Computed values

According to r²SCAN, Sc2Pd3Zn2 (space group C2/m) has a unit cell volume of 232.4 Å³, a number of formula units Z of 2 and a volume per atom of 16.60 Å³.

According to r²SCAN, ThP2O7 (space group No. 19) has a unit cell volume of 696.4 Å³, a number of formula units Z of 4 and a volume per atom of 17.41 Å³.

According to PBEsol, NaCuH2O2 (space group No. 6) has a unit cell volume (6 atoms) of 56.52 Å³.

According to revPBE, Zr2NiAuIn (space group Cmmm) has a unit cell volume (Z = 4) of 389.0 Å³.

According to PET-OMat-S (machine-learned potential), Ga4Al2PSb5 (space group No. 156) has a unit cell volume (12 atoms) of 340.7 Å³.

According to r²SCAN, Hf3Co2Ag3 (space group P-62m) has a unit cell volume of 134.9 Å³ and a number of formula units Z of 1.

At the PBE level, HfSiC2 (space group R3m) shows a unit cell volume (hexagonal axes) of 159.3 Å³ and a number of atoms in the cell of 12.

At the r²SCAN level, PtTe (space group No. 194) shows a unit cell volume (Z = 2) of 87.60 Å³.

According to TM, Mg3Hf2 (space group No. 166) has a unit cell volume (hexagonal axes) of 331.7 Å³ and a number of formula units Z of 3.

At the r2SCAN+rVV10 level, GdCuHg22Cd8S32 (space group No. 111) shows a unit cell volume (Z = 1) of 1620 Å³.

At the MACE-MPA-0 (machine-learned potential) level, FePt4Ni4 (space group No. 139) shows a unit cell volume of 239.5 Å³ and a number of formula units Z of 2.

According to PET-OMat-S+D3(BJ) (machine-learned potential), ordered WS0.5Se1.5 (space group No. 156) has a unit cell volume of 116.1 Å³ and a number of atoms in the cell of 6.

According to r²SCAN, Mg2SiO4 (space group No. 55) has a unit cell volume of 123.1 Å³ and a number of formula units Z of 2.

At the BEEF-vdW level, CaFe4Sb12 (space group No. 204) shows a unit cell volume of 796.6 Å³, a number of atoms in the cell of 34 and a volume per atom of 23.43 Å³.

According to PBEsol, Zn2Hg2TeSe3 (space group No. 8) has a unit cell volume of 429.7 Å³ and a number of formula units Z of 2.

According to r2SCAN+rVV10, Hf2CrZn (space group P4/mmm) has a unit cell volume of 68.02 Å³ and a number of atoms in the cell of 4.

At the PET-OMat-S (machine-learned potential) level, KVO2 (space group No. 12) shows a unit cell volume (Z = 2) of 104.1 Å³.

At the PBEsol level, InBPSb (space group No. 156) shows a unit cell volume (Z = 1) of 85.86 Å³ and a volume per atom of 21.46 Å³.

At the PBEsol level, Ti2MoAl5 (space group No. 25) shows a unit cell volume of 122.8 Å³ and a number of atoms in the cell of 8.

At the r²SCAN level, Ni2Cu (space group No. 71) shows a unit cell volume of 64.80 Å³ and a number of formula units Z of 2.

At the rev-vdW-DF2 level, SnPbS2 (space group Pmn21) shows a unit cell volume of 204.3 Å³ and a number of formula units Z of 2.

At the MACE-MPA-0 (machine-learned potential) level, In3Cl2I (space group P-6m2) shows a unit cell volume of 224.7 Å³ and a number of atoms in the cell of 6.

According to r²SCAN, Ca5MgGa6 (space group No. 71) has a unit cell volume (24 atoms) of 556.1 Å³.

At the r²SCAN level, Ni3PtPd3Al (space group C2/c) (remark: doubtful) shows a unit cell volume of 423.7 Å³ and a number of formula units Z of 4.